rev-vdW-DF2 predicts that GaGe2SbSe5 (space group P3m1) has a unit cell volume of 211.7 Å³ and a number of atoms in the cell of 9.
DFT (LDA) gives BeSe (space group P-3m1, trigonal) a unit cell volume (Z = 2) of 69.93 Å³.
DFT (r2SCAN) predicts that Hf2CuRbTe5 (space group P21/m, monoclinic) has a unit cell volume of 605.0 Å³ and a number of atoms in the cell of 18.
r2SCAN+D3(BJ) gives CO2-III (space group Cmce) a unit cell volume of 162.8 Å³ and a number of formula units Z of 4.
Stillinger-Weber (force field) predicts that Hg4S3Se (space group P3m1, trigonal) has a unit cell volume of 206.6 Å³, a number of formula units Z of 1 and a volume per atom of 25.83 Å³.
MS2 predicts that CuBa2TeO6 (space group C2/m, monoclinic) has a unit cell volume (40 atoms) of 568.8 Å³ and a volume per atom of 14.22 Å³.
r2SCAN+U predicts that Hf7Cu6Sr9O20S6 (space group P2/m, monoclinic) has a unit cell volume of 742.1 Å³ and a number of formula units Z of 1.
MACE-MPA-0 (machine-learned potential) predicts that In4AlAs5 (space group R3m) has a unit cell volume (hexagonal axes) of 850.1 Å³ and a number of formula units Z of 3.
hybrid DFT (HSE06) predicts that TaLaCaSrO6 (space group Cm, monoclinic) has a unit cell volume of 293.7 Å³ and a number of formula units Z of 2.
DFT-PBE gives Mg3V2Ga (space group Fd-3m) a unit cell volume of 1821 Å³ and a number of atoms in the cell of 96.
r2SCAN+rVV10 predicts that PuAcCs2S4 (space group P2/m, monoclinic) has a unit cell volume of 259.6 Å³ and a number of atoms in the cell of 8.
DFT-PBEsol predicts that Mg4SnGe (space group P4/mmm) has a unit cell volume (6 atoms) of 140.7 Å³.
r2SCAN+U gives U4O11 (space group Cmmm) a unit cell volume of 448.5 Å³ and a number of formula units Z of 2.
DFT (r2SCAN) predicts that CuRb3F5 (space group P4/mbm, tetragonal) has a unit cell volume (Z = 2) of 329.8 Å³ and a volume per atom of 18.32 Å³.
optB86b-vdW predicts that ScSe3 (space group P21/m) has a unit cell volume of 185.2 Å³ and a number of atoms in the cell of 8.
PET-OMat-S+D3(BJ) (machine-learned potential) predicts that CdY4As4S (space group R3m, rhombohedral) has a unit cell volume (hexagonal axes) of 945.6 Å³ and a number of formula units Z of 3.
DFT (r2SCAN) predicts that TiYLa2 (space group Pmmm, orthorhombic) has a unit cell volume of 121.2 Å³, a number of atoms in the cell of 4 and a volume per atom of 30.29 Å³.
MACE-MPA-0 (machine-learned potential) gives Pd4Ti (space group I4/m, tetragonal) a unit cell volume (10 atoms) of 152.9 Å³.
DFT (r2SCAN) gives TcGa7Si8O28 (space group P1, triclinic) a unit cell volume (44 atoms) of 481.8 Å³ and a volume per atom of 10.95 Å³.
r2SCAN+rVV10 gives Rb3Br2Cl (space group P-3m1, trigonal) a unit cell volume of 230.2 Å³ and a number of formula units Z of 1.
r2SCAN+rVV10 gives Ti3TeS8 (space group R-3m) a unit cell volume (hexagonal axes, 36 atoms) of 765.4 Å³.
r2SCAN+rVV10 gives K2Pt7In2Sn6 (space group P-3m1) a unit cell volume (17 atoms) of 413.3 Å³.
DFT (r2SCAN) gives NbHfO4 (space group P21212, orthorhombic) a unit cell volume (12 atoms) of 143.9 Å³.
PET-OMAD-S (machine-learned potential) predicts that Sc3Bi2Se (space group Immm) has a unit cell volume of 287.5 Å³, a number of formula units Z of 2 and a volume per atom of 23.96 Å³.
PET-MAD-S 1.6+D3(BJ) (machine-learned potential) predicts that HfZrSe4 (space group C2/m) has a unit cell volume of 606.4 Å³ and a number of atoms in the cell of 24.
DFT (r2SCAN) gives C15 Rh2La (space group Fd-3m, cubic) a unit cell volume of 447.8 Å³ and a number of atoms in the cell of 24.
hybrid DFT (HSE06) gives Ta2PbCdO7 (space group Imma, orthorhombic) a unit cell volume (44 atoms) of 588.6 Å³.
DFT (r2SCAN) predicts that Pd3NiTi2ZrAs4 (space group Pm, monoclinic) has a unit cell volume of 183.0 Å³ and a number of atoms in the cell of 11.
DFT-PBEsol predicts that antifluorite K2O (space group Fm-3m, cubic) has a unit cell volume (Z = 4) of 253.4 Å³ and a volume per atom of 21.12 Å³.
SevenNet-l3i5 (machine-learned potential) predicts that CoPtSi2 (space group P21/m, monoclinic) has a unit cell volume of 107.9 Å³ and a number of atoms in the cell of 8.
r2SCAN+rVV10 predicts that Ti4Te5 (space group P63/mmc) has a unit cell volume of 424.1 Å³ and a number of atoms in the cell of 18.
DFT (r2SCAN) predicts that Ta2Al2Li2O9 (space group P-3c1, trigonal) has a unit cell volume (Z = 2) of 303.6 Å³.